First-principles data

YGa6Al5 in Cmmm
functional: r²SCAN
bare plasma frequency ω$_{pl}$: 7.02 eV
RMS Fermi velocity: 9.53 ×10⁵ m/s
bulk resistivity × electron mean free path: 10.2 ×10⁻¹⁶ Ω m²
ω$_p$,min: 6.71 eV
largest principal value of ω$_p$: 7.27 eV
ρλ along the most favorable axis: 9.63 ×10⁻¹⁶ Ω m²